1. triclinic C13H9Cl2N5 (space group P-1, no. 2): r2SCAN+rVV10 volume of the unit cell (58 atoms) 622.3 Å³
2. CsBaHgBi (space group F-43m): DFT-HSE06 volume of the unit cell (16 atoms) 672.8 Å³
3. tetragonal Cu2GaSe4Tl (space group I-4, no. 82): PET-OMAD-S (machine-learned potential) volume of the unit cell 372.0 Å³, number of formula units Z 2
4. hexagonal KSbSr (space group P6_3/mmc, no. 194): HSE12 volume of the unit cell (Z = 2) 211.7 Å³, volume per atom 35.28 Å³
5. tetragonal Al2Ru (space group I4/mmm, no. 139): DFT-r2SCAN volume of the unit cell (6 atoms) 82.25 Å³
6. monoclinic Al3As2BN2 (space group Cm, no. 8): DFT-r2SCAN volume of the unit cell 223.3 Å³, number of atoms in the cell 16
7. orthorhombic Ba2HfO4 (space group Pbam, no. 55): DFT-HSE06 volume of the unit cell 234.9 Å³, number of formula units Z 2
8. Ti6CoAg (space group I4/mmm): DFT-HSE06 volume of the unit cell (Z = 2) 255.6 Å³
9. Ga3SbAs2 (space group P3m1): r2SCAN+D3(BJ) volume of the unit cell (6 atoms) 146.6 Å³, volume per atom 24.44 Å³
10. tetragonal B2NP (space group P-4m2, no. 115): WC volume of the unit cell 34.55 Å³, number of atoms in the cell 4, volume per atom 8.637 Å³
11. cubic AlIn3N4 (space group Pm-3m, no. 221): PET-OMat-S (machine-learned potential) volume of the unit cell (8 atoms) 96.81 Å³
12. rhombohedral Al4P3Sb (space group R3m, no. 160): PET-OMAD-S (machine-learned potential) volume of the unit cell (hexagonal axes) 535.8 Å³, number of atoms in the cell 24, volume per atom 22.33 Å³